Calculated properties

crystal	symmetry	system	expt.	functional	remark	result
In6GaAs2Sb5	R3m	Al_In (site 4 of 6), 16.7% Al	-	r2SCAN meta-GGA	-	lattice parameter a 4.470 Å; lattice constant c 76.71 Å; mean distance between the dopant and its 4 nearest neighbours 2.700 Å; lattice volume change on a per-atom basis -2.670 %
CaTi2O4-type MgCr2O4	-	F_O (next to 3 Cr and 2 Mg), 1 in 24	-	r2SCAN meta-GGA	not the ground state	lattice parameter a 2.875 Å; b lattice parameter 9.511 Å; lattice constant c 9.683 Å; mean distance between the dopant and its 5 nearest neighbours 2.239 Å; lattice volume change on a per-atom basis 0.401 %
BaGa	C2/m	-	-	r2SCAN meta-GGA	-	lattice parameter a 7.712 Å; b lattice parameter 4.442 Å; lattice constant c 9.476 Å; D_calc 4.375 g cm⁻³; mean nearest-neighbour (NN) spacing 3.027 Å; average distance d_avg from Ba to the 6 nearest atoms 3.500 Å
FrPtF6	R-3m	-1% biaxial strain in the (0001) plane	-	r2SCAN meta-GGA	doubtful: two programs disagree under PBEsol	lattice parameter a 5.711 Å; lattice constant c 16.02 Å
Ge5SSe2Te2	R3m	-	-	DFT (PBEsol)	-	lattice parameter a 3.992 Å; lattice constant c 49.94 Å; D_calc 5.842 g cm⁻³; mean nearest-neighbour (NN) spacing 2.714 Å
TiTa5C3	R3	Zr_Ta (site 2 of 3), 1 in 20	-	r2SCAN meta-GGA	-	lattice parameter a 5.380 Å; lattice constant c 14.86 Å; mean distance between the dopant and its 3 nearest neighbours 2.274 Å; lattice volume change on a per-atom basis 0.867 %
GaSb	-	-	a = 6.094 Å (cubic, 298 K)	LAK	-	lattice parameter a 6.268 Å
MoCoGe	Pnma	-	-	r2SCAN meta-GGA	-	lattice parameter a 6.130 Å; lattice constant c 7.008 Å; D_calc 9.539 g cm⁻³; mean nearest-neighbour (NN) spacing 2.392 Å; min. Mo–1NN distance 2.571 Å; longest Mo bond length in the first coordination shell 2.873 Å